Calculated properties

- amorphous (SiO<sub>2</sub>)<sub>0.919</sub>(Y<sub>2</sub>O<sub>3</sub>)<sub>0.081</sub>: r²SCAN+rVV10 (remark: a learned potential made the glass) density ρ 2.72 g/cm3
- Ag<sub>2</sub>Te<sub>2</sub>O<sub>7</sub> [#74]: HSE06 (remark: doubtful) theoretical smallest direct gap 0.610 eV
- CdCo<sub>2</sub>F<sub>6</sub> [#162]: r²SCAN+U shifted to the HSE06 gap static refractive index n(0) 1.55, high-frequency dielectric constant 2.40, real part of the complex refractive index at 589 nm 1.56, static electronic birefringence 0.030, birefringence value (Δn) at λ = 589 nm 0.032, Abbe number (ν<sub>d</sub>) 59
- Cd<sub>2</sub>SnPbPAs<sub>3</sub> [#1]: HSE06 frequency of the lowest Γ-point optical mode (negative values denote imaginary frequencies) 46.38 cm⁻¹